formula & symmetry & theory & V/N [Å^3/atom] \\
\hline
HfIn3Ir2Zr2 & Amm2 & r2SCAN & 20.0 \\